DFT results

AgSeF6 [Fm-3m] by HSE06 => volume of the conventional unit cell 595.5 Å³, number of atoms in the cell 32
Cs2AgAuBr5Cl [Fmm2] by MACE-MPA-0 (machine-learned potential) => volume of the unit cell 1450 Å³, number of formula units Z 4
CaCu2Si2 [I4/mmm] by PBEsol => unit cell volume 158.0 Å³, number of atoms in the cell 10
SrSn [Cmcm] by r²SCAN => unit cell volume (Z = 4) 279.2 Å³
CdZnSSe [Pmm2] by LDA => cell volume 91.68 Å³, number of formula units Z 1, volume per atom 22.92 Å³
BaSrTiTcO6 [F-43m] by r2SCANh => unit cell volume (Z = 4) 499.6 Å³
Y6Rh3Si5 [Cm] by r²SCAN => unit cell volume 572.0 Å³, number of atoms in the cell 28
willemite-II Si3N4 by PET-OMat-S (machine-learned potential) => unit cell volume (28 atoms) 273.4 Å³, volume per atom 9.763 Å³
Y4IrCd [F-43m] by r²SCAN => volume of the unit cell (Z = 16) 2538 Å³
Cu2Al [C2/c] by r²SCAN => conventional cell volume (Z = 4) 148.3 Å³
ScYN2 [P4/nmm] by PBEsol => unit-cell volume (Z = 2) 102.8 Å³
GaAl3AsSb3 [Amm2] by N12 => cell volume V (16 atoms) 433.2 Å³
C24H56BiI9N4 [P-1] by PBEsol (remark: doubtful: the cell isn't fully relaxed) => conventional cell volume (94 atoms) 1175 Å³
luzonite-type In0.25Ga0.75N by r²SCAN => unit cell volume (8 atoms) 98.80 Å³
InGa3Te4 [P3m1] by LDA => volume of the conventional unit cell 239.3 Å³, number of formula units Z 1
ordered GeS0.6Te0.4 [I4/mmm] by PET-OMat-S (machine-learned potential) => unit cell volume (20 atoms) 465.3 Å³, volume per atom 23.26 Å³